Calculations on Ag₂ScInSe₄ (I4̄) with r2SCAN+rVV10 yield a 298 K rms displacement ⟨u_c²⟩^(1/2) of silver atoms of 0.238 Å, a r.m.s. amplitude of thermal vibration of Ag transverse to the c-axis at T = 298 K of 0.242 Å, a 298 K rms displacement ⟨u_c²⟩^(1/2) of scandium atoms of 0.138 Å, a r.m.s. amplitude of thermal vibration of Sc transverse to the c-axis at T = 298 K of 0.150 Å, a 298 K rms displacement ⟨u_c²⟩^(1/2) of indium atoms of 0.155 Å and a r.m.s. amplitude of thermal vibration of In transverse to the c-axis at T = 298 K of 0.156 Å.
Measurements on PbFCl (P4/nmm) find a formation enthalpy of -534 kJ/mol (tetragonal). Calculations on matlockite (PbFCl) with r2SCAN+SOC yield a heat of formation of -1.9 eV/atom.
Calculations on Na₂PtCl₆ (P2₁/c) with DFT (r2SCAN) yield an electric field gradient Vzz at Na of 0.35 ×10²¹ V/m², an EFG asymmetry parameter η at the Na site of 0.76, a magnitude of CQ(Na) of 0.877 MHz and a frequency of the uppermost Na NQR line of 0.479 MHz.
With r2SCAN+U, we obtain for a (112̄0) slab of KNiIO₆ (P312) (no spin) a surface energy per unit area of 0.9 J m-2.
With DFT (r2SCAN), we obtain for ordered Hf₀.₅Zr₀.₅AsS (Imm2) a cell volume per atom of 19 A^3/atom.
Calculations on CaCu₂Al₉ (I4₁/amd) with DFT (r2SCAN) yield a heat of formation of -0.1 eV/atom.
Calculations on Pd₇Bi₂SbAs₂ (I4/mmm) with DFT (r2SCAN) yield a density of states at the Fermi energy of 0.45 per eV per atom.
Calculations on MgNiAs (P4/nmm) with DFT (r2SCAN) yield a heat of formation of -0.5 eV/atom.
Calculations on a Ti-on-Al substitution neighboring a S-on-N substitution in AlN with hybrid DFT (HSE06) yield a total magnetisation (charge state +2) of 0 Bohr magnetons, a total magnetisation (charge state +1) of 1 Bohr magnetons and a total magnetisation (charge state 0) of 2 Bohr magnetons.
With DFT (r2SCAN), we obtain for Ti₃Co₂GeC₃ (P4/mmm) a magnetic moment per atom of 0.0 μB/atom.
Calculations on NdIrSb (I4₁md) with DFT (PBEsol) yield a cell volume per atom of 23 A^3/atom.
With DFT (r2SCAN), we obtain for Er₄YAl₁₅ (R3̄m) a hyperbolic window width of 0.00 eV and an interband ε2 averaged over 800–2500 nm of 42.
With r2SCAN+rVV10, we obtain for Ba3Pt2Sb4 (C2/m) an interband ε2 at 3 eV of 9.4 and an interband ε2 at 5 eV of 6.8.
With r2SCAN and HSE06, we obtain for Mg2In3CrS8 (R-3m) a strongest infrared line wavenumber of 331 cm⁻¹, an intensity of the strongest IR band of 1506 km/mol, a total IR intensity of 5697 km/mol and a highest polar longitudinal optical phonon frequency of 396 cm⁻¹.
Calculations on Pt₆Zn₅In (Immm) with DFT (r2SCAN) yield a n(Pt 5d) per atom summed over filled states of 9.3, a band center ε_5d − EF of occupied Pt states of -3.48 eV, a n(Zn 3d) per atom summed over filled states of 10, a band center ε_3d − EF of occupied Zn states of -7.52 eV, a n(In 5s) per atom summed over filled states of 1.2 and a band center ε_5s − EF of occupied In states of -7.08 eV.
With MACE-MPA-0 (machine-learned potential), we obtain for MgTiN2 (I41/amd) a heat of formation of -1.3 eV/atom.
With hybrid DFT (HSE06), we obtain for a Li-on-Hg substitution in AgHg₂AlTe₄ (I4̄2m) an acceptor ionization energy (0/-1) of 0.02 eV and a (0/-1) charge transition level below the CBM of 0.95 eV.
With r2SCAN+rVV10, we obtain for C₁₄H₁₂CoN₄O₅ (C2/m) a μ_0M_s of 0.099 T.
Calculations on a neutral Ga vacancy in β-GaS (P63/mmc) (Ga-rich) with r2SCAN+rVV10 yield an E_form of 3.3 eV.
Calculations on YMn₂PN (Cmcm) with DFT (r2SCAN) yield a magnetic moment per atom of 0.0 μB/atom.
With DFT (r2SCAN), we obtain for LaMg₁₀Zn₂ (Fmmm) an interband ε2 at 3 eV of 8.5 and an interband ε2 at 5 eV of 1.8.
Calculations on FeCo₃Ga₂ (P4/mmm) with DFT (r2SCAN) yield a heat of formation of -0.2 eV/atom.
Calculations on CdZn₂S₃ (Fdd2) with r2SCANh, of the electrons alone, at long wavelengths yield an optical birefringence of 0.008 and an index of refraction of 2.284.
With DFT (r2SCAN), we obtain for Ga₅Ge₂Bi (R3̄m) a cell volume per atom of 25 A^3/atom.
Calculations on Cd (0001) on top of BeAl₂O₄ (100) with r2SCAN+rVV10 yield an interfacial distance of 2.07 Å.
Calculations on Cs4Li2BiSb (P-6m2) with r2SCAN shifted to the HSE06 gap with spin–orbit coupling yield an ordinary refractive index at 589 nm of 2.70 and a refractive index n in the crystallographic c direction at λ = 589 nm of 3.01.
With r2SCAN+U, we obtain for Ba₄TiRe₂O₁₂ (R3̄m) a magnetic moment per atom of 0.1 μB/atom.
With r2SCAN+rVV10 with HSE06 band edges, we obtain for a La₂Zr₂O₇ (110)/Cu₂GeSe₃ (010) heterostructure a hole barrier from the film into the substrate of -2.44 eV and an electron barrier from the substrate into the film of 2.62 eV.
Calculations on Ba₂Sc₂O₅ (P4/mmm) (at 9 GPa) with DFT-LDA yield a cell volume per atom of 14 A^3/atom.
With DFT (r2SCAN), we obtain for Ca8Rh2Au (Cm) a n(Rh 4d) per atom summed over filled states of 9.1, a band center ε_4d − EF of occupied Rh states of -1.81 eV, a n(Au 5d) per atom summed over filled states of 9.9 and a band center ε_5d − EF of occupied Au states of -4.74 eV.
With DFT (r2SCAN), we obtain for MgZrWO₆ (P4₂nm) a static relative permittivity of 39.
As measured, YVO4 (I41/amd) has a refractive index of 2.1 (tetragonal, single crystal, average index) and a size of the birefringence of 0.2225 (single crystal, at 633 nm, 298 K). Calculations on wakefieldite (YVO₄) with r2SCAN+D3(BJ) yield a mean electronic dielectric constant ε∞ of 3.976, an isotropically averaged refractive index n(λ → ∞) of 1.994 and an extraordinary minus ordinary refractive index of 0.187.